DFT results

- Hg3SeTe2 (P-3m1): DFT (PBEsol) unit cell volume 154.3 Å³, number of formula units Z 1
- WS3 (tungsten(VI) sulfide) (P4/nmm): DFT (PBEsol) (remark: doubtful: it relaxed to a cell whose proportions differ from the given one's by over 8%) unit cell volume 228.2 Å³, number of atoms in the cell 8
- ReCaBa2S6 (I4/m): PET-OMAD-S (machine-learned potential) unit cell volume 477.8 Å³, number of atoms in the cell 20, volume per atom 23.89 Å³
- Ni2LaNaO6 (P3m1): DFT (r2SCAN) unit cell volume 115.7 Å³, number of formula units Z 1
- Zn2Pd3Sr (P6/mmm): DFT (r2SCAN) unit cell volume 333.2 Å³, number of atoms in the cell 18
- Co2TaTiSi2 (P21/m): PET-OMat-S (machine-learned potential) unit cell volume 158.1 Å³, number of formula units Z 2
- Na2La2SeS3 (Cm): PBEsol+D3(BJ) unit cell volume 387.4 Å³, number of formula units Z 2
- Ir2RuSr6O12 (C2/m): DFT (r2SCAN) unit cell volume 579.6 Å³, number of formula units Z 2
- GaN (gallium mononitride) (P-6m2): DFT (PBE) unit cell volume (2 atoms) 20.72 Å³
- YBaNO (P4/mmm): DFT (r2SCAN) unit cell volume (4 atoms) 72.40 Å³, volume per atom 18.10 Å³
- In4AuRh (P4/mmm): DFT (r2SCAN) unit cell volume (6 atoms) 133.6 Å³
- SrC2N2S2 (C2/c): PET-OMAD-S (machine-learned potential) unit cell volume (28 atoms) 521.5 Å³
- AlPO4 (aluminum orthophosphate) (I-4): PET-OMat-S (machine-learned potential) unit cell volume 193.1 Å³, number of atoms in the cell 12, volume per atom 16.10 Å³
- rock-salt YSb (Fm-3m): LAK unit cell volume (Z = 4) 248.5 Å³
- Ti3CN2 (Cmcm): PET-OMat-S (machine-learned potential) unit cell volume 235.2 Å³, number of formula units Z 4, volume per atom 9.800 Å³
- CaPdGa2Pb (I4mm): optB88-vdW unit cell volume (Z = 2) 231.8 Å³
- Cu3Au-type Au3Li: DFT (r2SCAN) unit cell volume (4 atoms) 65.20 Å³
- La2Si2O7 (C2/m): SevenNet-0 (machine-learned potential) unit cell volume (Z = 2) 330.1 Å³
- W3N2 (R-3c): DFT (r2SCAN) unit cell volume (hexagonal axes) 342.2 Å³, number of atoms in the cell 30, volume per atom 11.41 Å³
- Ge2Sb2O (Cmc21): vdW-DF3-opt2 (remark: doubtful: it relaxed to a cell whose proportions differ from the given one's by over 8%) unit cell volume 481.1 Å³, number of formula units Z 4, volume per atom 24.06 Å³
- Ga2Cd3La2 (C2/m): HSE12 unit cell volume 347.8 Å³, number of formula units Z 2, volume per atom 24.84 Å³
- Mg3CaF8 (Pm-3m): DFT (PBE) unit cell volume 135.1 Å³, number of formula units Z 1, volume per atom 11.26 Å³
- Ga3InSr4 (Pmm2): DFT (r2SCAN) unit cell volume 261.0 Å³, number of formula units Z 1
- SnNiPdTi (F-43m): r2SCAN+rVV10 unit cell volume 242.9 Å³, number of atoms in the cell 16
- PtGe4 (P3121): SevenNet-0 (machine-learned potential) unit cell volume (15 atoms) 278.7 Å³, volume per atom 18.58 Å³
- TiAl3-type InPd3 (I4/mmm): r2SCAN+rVV10 unit cell volume (8 atoms) 127.1 Å³
- Al3Rh (P-6m2): DFT (PBEsol) unit cell volume 60.59 Å³, number of formula units Z 1
- LuGa4N5 (I4/m): r2SCAN+D3(BJ)-ATM unit cell volume 205.2 Å³, number of atoms in the cell 20
- CuCs3F6 (P-1): SevenNet-l3i5 (machine-learned potential) (remark: doubtful) unit cell volume 212.7 Å³, number of atoms in the cell 10
- ZrSe3 (zirconium triselenide) (P21/m): r2SCAN+D3(BJ) unit cell volume 191.6 Å³, number of atoms in the cell 8, volume per atom 23.95 Å³
- NiNaK2As2 (Ibam): DFT (PBE) unit cell volume (Z = 4) 645.1 Å³, volume per atom 26.88 Å³
- Au2NaKS2 (Amm2): hybrid DFT (HSE06) unit cell volume (12 atoms) 324.7 Å³